C₁₃H₁₅N₅O₂S (P1̄) by r2SCAN+rVV10 → field gradient Vzz (S) 19.9 ×10²¹ V/m², field gradient's asymmetry (S) 0.81, quadrupole coupling size (S) 33.4 MHz, highest NQR line (S) 18.4 MHz
B1 Co2 La1 P1 (I4mm) by r²SCAN → field gradient Vzz (La) -11.9 ×10²¹ V/m², field gradient's asymmetry (La) 0.00, quadrupole coupling size (La) 59.5 MHz, highest NQR line (La) 12.7 MHz, field gradient Vzz (Co) 2.92 ×10²¹ V/m², field gradient's asymmetry (Co) 0.59
Cs2AgCeI6 (Fm-3m) by r2SCAN+U → field gradient Vzz (Cs) 0.00 ×10²¹ V/m², field gradient Vzz (Ag) 0.00 ×10²¹ V/m², field gradient Vzz (Ce) 0.00 ×10²¹ V/m², field gradient Vzz (I) 18.2 ×10²¹ V/m², field gradient's asymmetry (I) 0.00, quadrupole coupling size (I) 302 MHz
Mn2 Zr3 (C2/c) by r²SCAN → field gradient Vzz (Mn) -3.16 ×10²¹ V/m², field gradient's asymmetry (Mn) 0.70, quadrupole coupling size (Mn) 25.2 MHz, highest NQR line (Mn) 7.01 MHz
As1 Ge2 La5 (I4/mcm) by r²SCAN → field gradient Vzz (Ge) 9.73 ×10²¹ V/m², field gradient's asymmetry (Ge) 0.56, quadrupole coupling size (Ge) 46.1 MHz, highest NQR line (Ge) 7.49 MHz, field gradient Vzz (As) 0.51 ×10²¹ V/m², field gradient's asymmetry (As) 0.00
C2 S1 Se1 Y4 (P6̄m2) by r²SCAN → field gradient Vzz (C) 0.37 ×10²¹ V/m², field gradient's asymmetry (C) 0.00, field gradient Vzz (Se) 5.64 ×10²¹ V/m², field gradient's asymmetry (Se) 0.00, field gradient Vzz (S) 1.34 ×10²¹ V/m², field gradient's asymmetry (S) 0.00
As2 Li2 Zr1 (P3̄m1) by r²SCAN → field gradient Vzz (Li) 0.00 ×10²¹ V/m², field gradient Vzz (Zr) -2.53 ×10²¹ V/m², field gradient's asymmetry (Zr) 0.00, quadrupole coupling size (Zr) 10.8 MHz, highest NQR line (Zr) 3.24 MHz, field gradient Vzz (As) -0.74 ×10²¹ V/m²
Rb2CoS2 (Ibam) by r2SCAN+rVV10 → field gradient Vzz (Rb) -3.26 ×10²¹ V/m², field gradient's asymmetry (Rb) 0.49, quadrupole coupling size (Rb) 10.5 MHz, highest NQR line (Rb) 5.47 MHz, field gradient Vzz (Co) -1.94 ×10²¹ V/m², field gradient's asymmetry (Co) 0.60
Ge2 Mg2 Ni1 (C2/m) by r²SCAN → field gradient Vzz (Ni) 2.34 ×10²¹ V/m², field gradient's asymmetry (Ni) 0.43, quadrupole coupling size (Ni) 9.17 MHz, highest NQR line (Ni) 4.72 MHz
Ag1 H1 P2 S6 (C2/c) by r²SCAN → field gradient Vzz (Ag) -2.43 ×10²¹ V/m², field gradient's asymmetry (Ag) 0.47, field gradient Vzz (P) -4.12 ×10²¹ V/m², field gradient's asymmetry (P) 0.44, field gradient Vzz (H) -0.25 ×10²¹ V/m², field gradient's asymmetry (H) 0.60
Cd1 F6 Li2 Mn1 (R3) by r2SCAN+U → field gradient Vzz (Cd) 4.72 ×10²¹ V/m², field gradient's asymmetry (Cd) 0.00, field gradient Vzz (Mn) 1.90 ×10²¹ V/m², field gradient's asymmetry (Mn) 0.00, quadrupole coupling size (Mn) 15.2 MHz, highest NQR line (Mn) 4.56 MHz
Se4 Sr2 Zr1 (Pbam) by r2SCAN+rVV10 → field gradient Vzz (Sr) -4.15 ×10²¹ V/m², field gradient's asymmetry (Sr) 0.93, quadrupole coupling size (Sr) 30.6 MHz, highest NQR line (Sr) 4.73 MHz, field gradient Vzz (Zr) -8.46 ×10²¹ V/m², field gradient's asymmetry (Zr) 0.25
Mn1 Ni2 Rh1 (I4̄m2) by r²SCAN → field gradient Vzz (Mn) -1.09 ×10²¹ V/m², field gradient's asymmetry (Mn) 0.00, quadrupole coupling size (Mn) 8.70 MHz, highest NQR line (Mn) 2.61 MHz, field gradient Vzz (Rh) 0.54 ×10²¹ V/m², field gradient's asymmetry (Rh) 0.00
O6 Sr2 Ta1 Tl1 (P2₁/c) by r²SCAN → field gradient Vzz (Ta) 2.44 ×10²¹ V/m², field gradient's asymmetry (Ta) 0.70, quadrupole coupling size (Ta) 187 MHz, highest NQR line (Ta) 38.0 MHz
Hf1 N3 Y2 (Immm) by r²SCAN → field gradient Vzz (Y) -2.67 ×10²¹ V/m², field gradient's asymmetry (Y) 0.85, field gradient Vzz (Hf) 17.8 ×10²¹ V/m², field gradient's asymmetry (Hf) 0.25, quadrupole coupling size (Hf) 1452 MHz, highest NQR line (Hf) 309 MHz
C2 Cu1 S1 Y4 (P6̄m2) by r²SCAN → field gradient Vzz (S) 1.85 ×10²¹ V/m², field gradient's asymmetry (S) 0.00, quadrupole coupling size (S) 3.10 MHz, highest NQR line (S) 1.55 MHz
Al1 Cu1 Pt2 (P4/mmm) by r²SCAN → field gradient Vzz (Cu) -2.75 ×10²¹ V/m², field gradient's asymmetry (Cu) 0.00, quadrupole coupling size (Cu) 14.6 MHz, highest NQR line (Cu) 7.31 MHz, field gradient Vzz (Al) -0.37 ×10²¹ V/m², field gradient's asymmetry (Al) 0.00
Co2 Mg1 Zr2 (P4/mbm) by r²SCAN → field gradient Vzz (Mg) 2.03 ×10²¹ V/m², field gradient's asymmetry (Mg) 0.00, quadrupole coupling size (Mg) 9.78 MHz, highest NQR line (Mg) 2.93 MHz, field gradient Vzz (Zr) 5.17 ×10²¹ V/m², field gradient's asymmetry (Zr) 0.34
F6 Hg3 Mo1 Se2 (P1̄) by r2SCAN+U → field gradient Vzz (Mo) -14.5 ×10²¹ V/m², field gradient's asymmetry (Mo) 0.15, quadrupole coupling size (Mo) 7.72 MHz, highest NQR line (Mo) 2.30 MHz, field gradient Vzz (Se) -14.0 ×10²¹ V/m², field gradient's asymmetry (Se) 0.62
As12 Fe4 Th1 (Im3̄) by r²SCAN → field gradient Vzz (Th) 0.00 ×10²¹ V/m², field gradient Vzz (Fe) 1.99 ×10²¹ V/m², field gradient's asymmetry (Fe) 0.00, field gradient Vzz (As) -14.8 ×10²¹ V/m², field gradient's asymmetry (As) 0.34, quadrupole coupling size (As) 112 MHz
Ag2 Au7 Ge2 (Immm) by r²SCAN → field gradient Vzz (Ag) -2.45 ×10²¹ V/m², field gradient's asymmetry (Ag) 0.48, field gradient Vzz (Ge) 2.58 ×10²¹ V/m², quadrupole coupling size (Ge) 12.2 MHz, highest NQR line (Ge) 2.02 MHz
Tl2AlCr2Te6 (C2/m) by r2SCAN+rVV10 → field gradient Vzz (Cr) 0.73 ×10²¹ V/m², field gradient's asymmetry (Cr) 0.58, quadrupole coupling size (Cr) 2.64 MHz, highest NQR line (Cr) 1.40 MHz
Ca2TiPt4Ga3 (P-4m2) by r²SCAN → field gradient Vzz (Ca) 1.07 ×10²¹ V/m², field gradient's asymmetry (Ca) 0.15, quadrupole coupling size (Ca) 1.06 MHz, highest NQR line (Ca) 0.226 MHz, field gradient Vzz (Ti) 1.13 ×10²¹ V/m², field gradient's asymmetry (Ti) 0.00
Br6 Ce1 Mg1 Rb1 (P3̄1c) by r2SCAN+U → field gradient Vzz (Rb) -1.35 ×10²¹ V/m², field gradient's asymmetry (Rb) 0.00, quadrupole coupling size (Rb) 4.35 MHz, highest NQR line (Rb) 2.17 MHz, field gradient Vzz (Mg) -0.134 ×10²¹ V/m², field gradient's asymmetry (Mg) 0.00